Calculated properties

Crystal	Symmetry	Theory	Result
Ba2ZrTaO6	Fm-3m	GGA-PBEsol	unit-cell volume 561.3 Å³; number of formula units Z 4; volume per atom 14.03 Å³
Pb2ZrHfO6	P4mm	GGA-PBEsol	unit-cell volume 142.4 Å³; number of formula units Z 1